Computed values

Q: What does GGA-PBEsol give for Ca2Pt3Ag (R-3m)?
A: The ρ(300 K) is 21 μΩ·cm.

Q: What does r²SCAN give for Ti2Si3 (P6_3/mmc)?
A: The ρ(300 K) is 59 μΩ·cm.